Simulation summary

| compound | space group | method | energy at which direct absorption first reaches 1 per micrometre [eV] | calculated optical absorption onset relative to E$_{g}$ [eV] | energy at which direct absorption first reaches 10 per micrometre [eV] | direct-transition absorption coefficient α(589 nm) [per μm] | ideal solar cell efficiency for a 0.5 μm thick absorber with direct absorption only [%] |
|---|---|---|---|---|---|---|---|
| orthorhombic B1 F7 Sn2 | No. 62 | r2SCAN+rVV10 shifted to the HSE06 gap | 5.44 | 0.03 | 5.70 | 0.00 | 0.0 |